DFT results

Ba2Au4Ga3Ge (barium gold gallium germanide) [P-4m2, #115] by DFT-r2SCAN → convex hull distance ΔE_hull 14 meV per atom, E_coh per atom 3.62 eV/atom, D(EF) 0.55 per eV per atom, band-structure Sommerfeld coefficient γ_band 13.1 mJ/(mol K²), density ρ 9.77 g/cm³, formation energy with SOC -0.615 eV/atom
Mo2GaC MAX phase [P63/mmc] by DFT-r2SCAN → convex hull distance ΔE_hull 46 meV per atom, E_coh per atom 5.55 eV/atom, D(EF) 0.54 per eV per atom, band-structure Sommerfeld coefficient γ_band 5.12 mJ/(mol K²), density ρ 8.58 g/cm³; vs experimental value: density = 8.79 g/cm³ (theoretical density from lattice parameters)
intermetallic La2Rh2Au [Cmmm, #65] by DFT-r2SCAN → convex hull distance ΔE_hull 8 meV per atom, E_coh per atom 5.23 eV/atom, D(EF) 0.55 per eV per atom, band-structure Sommerfeld coefficient γ_band 6.50 mJ/(mol K²), density ρ 9.73 g/cm³, formation energy with SOC -0.800 eV/atom
NaGaPo2 [I4/mcm, #140] by r²SCAN+rVV10 → convex hull distance ΔE_hull 0.0 meV per atom, E_coh per atom 2.78 eV/atom, D(EF) 0.011 per eV per atom, band-structure Sommerfeld coefficient γ_band 0.12 mJ/(mol K²), density ρ 6.96 g/cm³, formation energy with SOC -0.439 eV/atom
intermetallic LaPd2Al8 [C2/m, #12] by DFT-r2SCAN → convex hull distance ΔE_hull 0.0 meV per atom, E_coh per atom 4.30 eV/atom, D(EF) 0.18 per eV per atom, band-structure Sommerfeld coefficient γ_band 4.6 mJ/(mol K²), density ρ 4.79 g/cm³
Pt3In2Si (platinum indium silicide) [Cmcm, #63] by DFT-r2SCAN → convex hull distance ΔE_hull 0.0 meV per atom, E_coh per atom 5.12 eV/atom, D(EF) 0.29 per eV per atom, band-structure Sommerfeld coefficient γ_band 4.14 mJ/(mol K²), density ρ 12.74 g/cm³, formation energy with SOC -0.669 eV/atom
intermetallic Ti3FeRh2 [Cmmm, #65] by DFT-r2SCAN → convex hull distance ΔE_hull 17 meV per atom, E_coh per atom 5.56 eV/atom, D(EF) 0.73 per eV per atom, band-structure Sommerfeld coefficient γ_band 10.26 mJ/(mol K²), density ρ 7.84 g/cm³
intermetallic Ca2AgIn5 [Cmcm, #63] by DFT-r2SCAN → convex hull distance ΔE_hull 94 meV per atom, E_coh per atom 2.75 eV/atom, D(EF) 0.36 per eV per atom, band-structure Sommerfeld coefficient γ_band 6.72 mJ/(mol K²), density ρ 5.96 g/cm³
intermetallic Ta3WMo8 [Immm, #71] by DFT-r2SCAN → convex hull distance ΔE_hull 0.0 meV per atom, E_coh per atom 6.55 eV/atom, D(EF) 0.44 per eV per atom, band-structure Sommerfeld coefficient γ_band 12.4 mJ/(mol K²), density ρ 12.8 g/cm³, formation energy with SOC -0.146 eV/atom
intermetallic CaCu2Al10 [Fmmm, #69] by DFT-r2SCAN → convex hull distance ΔE_hull 54 meV per atom, E_coh per atom 3.67 eV/atom, D(EF) 0.33 per eV per atom, band-structure Sommerfeld coefficient γ_band 10.1 mJ/(mol K²), density ρ 3.38 g/cm³
SrPdGe2Si [I4mm, #107] by DFT-r2SCAN → convex hull distance ΔE_hull 13 meV per atom, E_coh per atom 4.21 eV/atom, D(EF) 0.34 per eV per atom, band-structure Sommerfeld coefficient γ_band 4.05 mJ/(mol K²), density ρ 6.13 g/cm³
Sr2Au5Ge3 [Ibam] by DFT-r2SCAN → convex hull distance ΔE_hull 13 meV per atom, E_coh per atom 3.76 eV/atom, D(EF) 0.34 per eV per atom, band-structure Sommerfeld coefficient γ_band 8.0 mJ/(mol K²), density ρ 10.5 g/cm³, formation energy with SOC -0.533 eV/atom